Simulation summary

With r2SCAN+rVV10, we obtain for Li6PbI8 (space group Fm-3m) an electric field gradient (EFG) Vzz at lithium nuclei of -0.009 ×10²¹ V/m², an EFG asymmetry (Li) of 0.83, a Li quadrupolar coupling magnitude of 0.0089 MHz, a max. NQR freq. (Li) of 0.0049 MHz and an electric field gradient (EFG) Vzz at lead nuclei of 0.00 ×10²¹ V/m².
With r²SCAN, we obtain for RuYB (space group P-6m2) an electric field gradient (EFG) Vzz at yttrium nuclei of -7.98 ×10²¹ V/m², an EFG asymmetry (Y) of 0.00, an electric field gradient (EFG) Vzz at ruthenium nuclei of -1.26 ×10²¹ V/m², an EFG asymmetry (Ru) of 0.00, a Ru quadrupolar coupling magnitude of 14.0 MHz and a max. NQR freq. (Ru) of 4.20 MHz.
With r2SCAN+rVV10, we obtain for C12H12Br4CuN2 (space group P-1) an electric field gradient (EFG) Vzz at nitrogen nuclei of -5.35 ×10²¹ V/m², an EFG asymmetry (N) of 0.13, a N quadrupolar coupling magnitude of 2.64 MHz, a max. NQR freq. (N) of 2.07 MHz, an electric field gradient (EFG) Vzz at copper nuclei of -3.99 ×10²¹ V/m² and an EFG asymmetry (Cu) of 0.14.
Calculations on InY4N3 (space group P63/mmc) with r²SCAN yield an electric field gradient (EFG) Vzz at indium nuclei of -32.1 ×10²¹ V/m², an EFG asymmetry (In) of 0.00, an In quadrupolar coupling magnitude of 599 MHz and a max. NQR freq. (In) of 99.9 MHz.